When CHO [P1̄, no. 2] is calculated with HSE, the theoretical band gap is 4.37 eV.
When PbCdSnTe₃ [Imm2, no. 44] is calculated with HSE, the theoretical band gap is 0.00 eV.